First-principles data

BaF [Fddd]
functional: r²SCAN
cohesive energy: 4.52 eV/atom
density: 3.93 g/cm³

CuZn₃InS₅ [P1], sulfur vacancy defect, site 1a: 0.37 0.2 0.4
functional: r2SCAN with HSE06 band edges
remark: further charges may be stable
zero phonon line (hole capture at charge +1): 1.40 eV
classical barrier to nonradiative capture (hole capture at charge +1): 0.02 eV

Hf₂BBi [R3̄m]
functional: r²SCAN
field gradient Vzz (Hf): 5.92 ×10²¹ V/m²
field gradient's asymmetry (Hf): 0.00
quadrupole coupling size (Hf): 482 MHz
highest NQR line (Hf): 103 MHz
field gradient Vzz (B): 0.06 ×10²¹ V/m²
field gradient's asymmetry (B): 0.00

NbWO4 [I41md], (110) surface, 9.8 Å film
functional: HISS
remark: doubtful
surface electron affinity: 4.73 eV

C14H8Cl2N4 [P21/c]
functional: r2SCAN+rVV10
electrons per atom (filled shells, Cl 3p): 5.0
band centre from the valence band top (filled shells, Cl 3p): -3.29 eV

C₁₂H₈AgN₂O₄ [P2₁/c]
functional: r2SCAN+rVV10
electron effective mass: 31.00 m_e

Y2CmN3 [P-3m1]
functional: HSE06
calculated gap of one spin: 1.61 eV

a-GeS (atomic ratio Ge:S = 42:58)
functional: r2SCAN with HSE06's shift
remark: a learned potential made the glass
refractive index at 1550 nm: 2.508

ZnNiO₂ [Fd3̄m]
functional: r2SCAN+U
formation energy: -1.41 eV/atom

CaMg₂Ga₄ [C2/c]
functional: r²SCAN
wavelength (dip in reflectance): 490 nm
reflectance (dip in reflectance): 57 %

Ru₂WAl [Fm3̄m]
functional: r²SCAN
volume: 14.1 Å³/atom

Ti₆Nb₂VZn₃ [Cmmm], (001) plane strained biaxially by +1.2%
functional: r²SCAN
lowest optical phonon at the zone centre (negative if imaginary): 39.07 cm⁻¹

SrCo₂SbN [Cmcm]
functional: r²SCAN
bulk modulus: 65 GPa

Ba₂Y(CO₃)₂F₃ [Pbcn], substitutional nitrogen impurity at the oxygen site, on the 8d position, fractional coordinates 0.2, 0.12, 0.86
functional: r2SCAN with HSE06 band edges
emission width at 300 K (electron capture at charge 0): 0.85 eV

amorphous ZrO2, Pd on Zr's site
functional: HSE06
remark: this method missed its lab check; a learned potential made the glass; only 2 of 6 sites gave a value
standard deviation over sites of the vertical level above valence band (charge 0 to +1): 0.11 eV

BaSrTe2 [P4/mmm], +2% uniaxial strain along [001]
functional: PET-OMat-S (machine-learned potential)
energy relative to the unstrained cell: 3.113 meV/atom
uniaxial stress, positive in tension: 1.160 GPa

BaCeAg₂Cl₈ [P1̄]
functional: HSE06
calculated least direct gap: 1.36 eV
calculated band gap with spin-orbit coupling: 1.19 eV
calculated least direct gap with spin-orbit coupling: 1.23 eV

BaSr₂CrO₅ [I4/mcm], 300 K
functional: r2SCAN+U
median free path (heat carriers): 7.0 nm
median speed (heat carriers): 2.5 km/s
median lifetime (heat carriers): 2.7 ps

Mg₆PdAu₂ [P3̄m1]
functional: r²SCAN
states at the Fermi level: 0.30 per eV per atom

BaCa₄Si₃ [P4/mmm]
functional: r²SCAN
shear modulus: 26.8 GPa
Young's modulus: 65.5 GPa
Poisson ratio: 0.22
density: 2.63 g/cm³
hydrostatic bulk modulus: 39.2 GPa
universal anisotropy index: 0.03

Li₃AuO₂ [P4₂/mnm]
functional: r²SCAN
field gradient Vzz (O): 10.8 ×10²¹ V/m²
field gradient's asymmetry (O): 0.02
quadrupole coupling size (O): 6.67 MHz
highest NQR line (O): 2.00 MHz

Li₂MgSbS₄ [Imma]
functional: r²SCAN
nearest neighbours (Sb–S): 2.59 Å
nearest neighbours (Mg–S): 2.60 Å
nearest neighbours (Li–S): 2.62 Å

NaIrS₂ [R3̄m]
functional: HSE06
calculated band gap: 2.17 eV

NaBaSc(BO₃)₂ [R3̄]
functional: r²SCAN
highest phonon frequency: 1384 cm-1
highest longitudinal phonon frequency at gamma: 1384 cm-1
mean phonon frequency: 465 cm-1
Debye temperature of the mean phonon frequency: 892 K
widest phonon gap: 191 cm-1
zero point energy: 86.5 meV/atom